Computed values

formula	theory	remark	inverse interfacial capacitance density in the optical limit [m²/F]	added EOT (electronic response only) [Å]
monolayer MoSe2 covered by monoclinic ScAl3N4 (010)	r2SCAN+rVV10	an idealized interface; this method failed its lab check	4.0	1.4
hexagonal Co (10-11) covered by hexagonal AlN (10-10)	r2SCAN+rVV10	an idealized interface; this method failed its lab check	-1.4	-0.5